First-principles data

Within DFT-r2SCAN, Zr8O2N3 (C2/m) is found to have a shear modulus of 109 GPa and a Young's modulus of 273 GPa. Within r²SCAN+rVV10, MnAsS4 (C2/m) is found to have a rms displacement at 298 K (Mn, a) of 0.098 Å, a rms displacement at 298 K (Mn, b) of 0.071 Å, a rms displacement at 298 K (Mn, c) of 0.070 Å, a rms displacement at 298 K (As, a) of 0.114 Å, a rms displacement at 298 K (As, b) of 0.077 Å and a rms displacement at 298 K (As, c) of 0.079 Å.